Simulation summary

[EAM (force field)] PdCoNi in P-6m2: cell volume V (Z = 1) = 37.73 Å³, volume per atom = 12.58 Å³
[r2SCAN meta-GGA] FeCr5S8 in C2/m: conventional cell volume = 474.3 Å³, number of atoms in the cell = 28, volume per atom = 16.94 Å³
[r2SCAN+rVV10] ScNiF6 in R-3: unit cell volume (hexagonal axes) = 295.1 Å³, number of formula units Z = 3
[GGA-PBEsol] Ru3Co3Ni in I4mm: conventional cell volume (14 atoms) = 163.3 Å³
[HSE06 hybrid DFT] KGaGeSe2S2 in C2: cell volume V (Z = 2) = 396.5 Å³
[GGA-PBEsol] MgCo4S6 in R-3: cell volume (hexagonal axes, 33 atoms) = 443.3 Å³, volume per atom = 13.43 Å³
[r2SCAN meta-GGA] Ba2Sr3CaMg2Si4O16 in P3m1: cell volume = 362.0 Å³, number of formula units Z = 1
[r2SCAN meta-GGA] KCu3Te2 in C2/m: unit cell volume = 561.1 Å³, number of atoms in the cell = 24, volume per atom = 23.38 Å³
[GGA-PBEsol] MgZn3Te4 in P3m1: unit-cell volume = 233.9 Å³, number of formula units Z = 1
[AM05] Rb2NaMnH6 in P-3m1: unit cell volume (Z = 1) = 179.0 Å³
[GGA-PBEsol] K6Au2IBr3 in C2: unit cell volume = 884.9 Å³, number of atoms in the cell = 24
[r2SCAN+rVV10] NaPtGa2 in Pnma: conventional cell volume (Z = 4) = 290.1 Å³, volume per atom = 18.13 Å³
[r2SCAN meta-GGA] LiTlAlF6 in P-31c: unit cell volume = 224.8 Å³, number of formula units Z = 2
[HSE06 hybrid DFT] RbBiO2 in C2/c: volume of the conventional unit cell = 353.3 Å³, number of atoms in the cell = 16
[vdW-DF2] HfAg in P4/nmm: cell volume = 84.43 Å³, number of formula units Z = 2
[HSE06 hybrid DFT] Hf4GaPb in I422: unit cell volume (Z = 2) = 257.6 Å³
[PET-OMat-S (machine-learned potential)] LiNiAl2 in Fm-3m: volume of the unit cell = 202.7 Å³, number of formula units Z = 4, volume per atom = 12.67 Å³
[r2SCAN meta-GGA] manganosite (manganese monoxide): volume of the unit cell = 86.08 Å³, number of formula units Z = 4
[GGA-PBEsol] CsRbAg2Te2 in P-3m1: unit cell volume (6 atoms) = 207.9 Å³
[SevenNet-0 (machine-learned potential)] Sn2ScTaO6 in P4/mmm: unit cell volume (10 atoms) = 136.3 Å³
[r2SCAN meta-GGA] La2Zn6Ge3 in P-62m: conventional cell volume = 210.9 Å³, number of formula units Z = 1, volume per atom = 19.17 Å³
[HSE06 hybrid DFT] Ba2AlSbO6 in Fm-3m: unit cell volume = 502.4 Å³, number of formula units Z = 4
[r2SCAN+D3(BJ)+SOC] NaLiRaSnSe4 in I-4: unit cell volume (16 atoms) = 460.6 Å³, volume per atom = 28.79 Å³
[PBE+D3(BJ)] Pt3S2Se4 in C2/m: cell volume = 343.1 Å³, number of formula units Z = 2
[r2SCAN meta-GGA] Sc5ZrAg4 in P4/mmm: unit cell volume (10 atoms) = 207.0 Å³, volume per atom = 20.70 Å³
[GGA-PBE] Na3(BF4)I2 in Cmc2_1: cell volume = 1250 Å³, number of atoms in the cell = 40
[optB88-vdW] Zr2NbCN2 in Imm2: volume of the unit cell = 144.9 Å³, number of atoms in the cell = 12, volume per atom = 12.08 Å³
[r2SCAN meta-GGA] ZnBeS2 in R3m: cell volume V (hexagonal axes, Z = 3) = 203.8 Å³
[r2SCAN meta-GGA] In2GaAlP4 in I-42m: unit-cell volume = 366.7 Å³, number of formula units Z = 2
[MACE-MPA-0 (machine-learned potential)] Si2Bi2O in I4/mmm: unit cell volume = 322.1 Å³, number of formula units Z = 2
[r2SCAN meta-GGA] Ti2CO in R-3m: cell volume V (hexagonal axes) = 119.9 Å³, number of formula units Z = 3, volume per atom = 9.990 Å³
[OFR2] TiCu2 in P4/nmm: conventional cell volume (6 atoms) = 78.57 Å³